Calculated properties

Within PBE, ScAlN2 (C2/m, monoclinic) is found to have a unit cell volume of 162.1 Å³ and a number of formula units Z of 4. Within r2SCAN, Mo2Ti (Cmme, orthorhombic) is found to have a unit cell volume (12 atoms) of 191.9 Å³ and a volume per atom of 15.99 Å³. Within PBEsol, B5AlN4P2 (R3, rhombohedral) is found to have a unit cell volume (hexagonal axes, Z = 3) of 316.0 Å³ and a volume per atom of 8.777 Å³. Within PBEsol, MoWTaC2 (R3m, rhombohedral) is found to have a unit cell volume (hexagonal axes, 15 atoms) of 177.4 Å³.